First-principles data

tetragonal V3WCr2 in P4/mmm was studied in r2SCAN meta-GGA, where its permittivity at 633 nm (ε1) equals 7.7 and its permittivity at 633 nm (ε2) equals 30. hexagonal Y3RhPt2Sn3 in P-62m was studied in r2SCAN meta-GGA, where its permittivity at 633 nm (ε1) equals 9.2 and its permittivity at 633 nm (ε2) equals 19. monoclinic Eu2O2(SO4) in C2/c was studied in r2SCAN meta-GGA, where its permittivity at 633 nm (ε1) equals 3.5 and its permittivity at 633 nm (ε2) equals 1.0. tetragonal Y2AgAu2 in P4/mbm was studied in r2SCAN meta-GGA, where its permittivity at 633 nm (ε1) equals -9.7 and its permittivity at 633 nm (ε2) equals 11. orthorhombic Pd3AgZn4 in Pmmm was studied in r2SCAN meta-GGA, where its permittivity at 633 nm (ε1) equals -11 and its permittivity at 633 nm (ε2) equals 5.9. tetragonal Zr2Pt9Sn in P4/mmm was studied in r2SCAN meta-GGA, where its permittivity at 633 nm (ε1) equals 16 and its permittivity at 633 nm (ε2) equals 34. Within r2SCAN meta-GGA, Th2MgRuTl in P21/m is found to have a permittivity at 633 nm (ε1) of -2.8 and a permittivity at 633 nm (ε2) of 24. trigonal Rh2Ga3 in P-3m1 was studied in r2SCAN meta-GGA, where its permittivity at 633 nm (ε1) equals 0.22 and its permittivity at 633 nm (ε2) equals 16.